Calculated properties

According to GGA-PBEsol, NaO (space group Immm) has a unit-cell volume (8 atoms) of 104.6 Å³ and a volume per atom of 13.08 Å³.
According to r²SCAN, rhombohedral GeHfO6Zn2 (space group R3) has a unit-cell volume (hexagonal axes) of 637.9 Å³, a number of formula units Z of 6 and a volume per atom of 10.63 Å³.
At the vdW-DF level, orthorhombic intermetallic VRh (space group Cmmm) shows a unit-cell volume of 113.7 Å³, a number of atoms in the cell of 8 and a volume per atom of 14.21 Å³.
At the RPBE level, monoclinic AlAu3LaSi (space group P2/m) shows a unit-cell volume of 122.6 Å³, a number of atoms in the cell of 6 and a volume per atom of 20.43 Å³.
At the r²SCAN level, Mg2HfTi2CN4 (space group C2/m) shows a unit-cell volume of 208.4 Å³, a number of formula units Z of 2 and a volume per atom of 10.42 Å³.
According to r²SCAN, tetragonal intermetallic CrRh4AgGa2 (space group P4/mmm) has a unit-cell volume (8 atoms) of 112.2 Å³ and a volume per atom of 14.02 Å³.
According to GGA-PBEsol, V5Ir (space group Cmmm) has a unit-cell volume of 157.0 Å³, a number of atoms in the cell of 12 and a volume per atom of 13.08 Å³.
According to GFN1-xTB (tight binding), trigonal Mo2SSe3 (space group P3m1) (remark: doubtful: it relaxed to a cell whose proportions differ from the given one's by over 8%) has a unit-cell volume (6 atoms) of 117.6 Å³ and a volume per atom of 19.60 Å³.
At the DFT-LDA level, B1 cadmium selenide shows a unit-cell volume of 171.7 Å³ and a number of atoms in the cell of 8.
At the r²SCAN level, monoclinic W3CrO12 (tungsten chromium oxide) (space group Cm) shows a unit-cell volume of 439.1 Å³ and a number of atoms in the cell of 32.
At the GGA-PBEsol level, monoclinic HfSnPt2S8 (hafnium tin platinum sulfide) (space group C2/m) shows a unit-cell volume (Z = 2) of 505.2 Å³ and a volume per atom of 21.05 Å³.
At the r²SCAN level, tetragonal intermetallic Ni3Ag3Sn2 (space group P-4m2) shows a unit-cell volume of 123.5 Å³ and a number of formula units Z of 1.
According to MACE-MPA-0 (machine-learned potential), V2Se3 (space group Cm) has a unit-cell volume of 406.5 Å³ and a number of atoms in the cell of 20.
At the GGA-PBEsol level, CuHP2O6 (space group R32) shows a unit-cell volume (hexagonal axes, Z = 3) of 220.4 Å³.
According to HSE, orthorhombic Be2SeTe (space group Pna2_1) has a unit-cell volume of 313.4 Å³, a number of atoms in the cell of 16 and a volume per atom of 19.59 Å³.
According to HSE, LiCoF4 (space group Cmmm) has a unit-cell volume of 128.5 Å³ and a number of atoms in the cell of 12.
According to r2SCAN+rVV10, rhombohedral HKSe (space group R3m) has a unit-cell volume (hexagonal axes, 9 atoms) of 223.8 Å³.
According to r²SCAN, tetragonal intermetallic Sr4Mg3Ag (space group P4/mmm) has a unit-cell volume of 278.6 Å³ and a number of atoms in the cell of 8.
At the MACE-MPA-0 (machine-learned potential) level, trigonal HfO6SiZr (space group P3m1) shows a unit-cell volume (9 atoms) of 90.88 Å³.
According to HSE, orthorhombic intermetallic Nb5Cr (space group Cmmm) has a unit-cell volume (Z = 2) of 201.7 Å³.
At the r²SCAN level, Mg4Ag5Cd (space group P4/mmm) shows a unit-cell volume of 180.7 Å³ and a number of formula units Z of 1.
At the DFT-LDA level, LaNdH6 (space group R-3m) shows a unit-cell volume (hexagonal axes) of 230.9 Å³, a number of formula units Z of 3 and a volume per atom of 9.622 Å³.
At the r2SCAN+U level, PbFeF7 (space group P21) shows a unit-cell volume of 234.4 Å³ and a number of formula units Z of 2.
At the PBE+U level, triclinic SrV2Al2O7 (strontium vanadium aluminum oxide) (space group P1) shows a unit-cell volume of 172.2 Å³, a number of formula units Z of 1 and a volume per atom of 14.35 Å³.